DFT results

FrNpSe3 (Pm-3m)
functional: r²SCAN+rVV10
states at Fermi level with spin-orbit coupling: 0.52 per eV per atom

SrBi2Nb2O9 (Cmc21), (100) surface, ending in half a plane of O over Bi
functional: r²SCAN
filled surface states above valence top: 0.17 eV
tensile surface stress averaged over directions: -0.7 N/m

HfZrB4 (P6/mmm), -2% biaxial strain in the (10-10) plane
functional: PET-OMat-S (machine-learned potential)
energy relative to the unstrained cell: 15.90 meV/atom
mean in-plane stress, positive in tension: -13.07 GPa

alpha-SnSe, Sn-on-Se antisite defect (Sn_Se)
functional: HSE06
zero phonon line (hole capture at charge -1): 0.60 eV
relaxation energy (hole capture at charge -1): 0.16 eV
mean phonon energy (hole capture at charge -1): 12 meV
lower bound on the Huang Rhys factor (hole capture at charge -1): 13.6
classical barrier to nonradiative capture (hole capture at charge -1): 0.31 eV
emission peak if radiative (hole capture at charge -1): 0.44 eV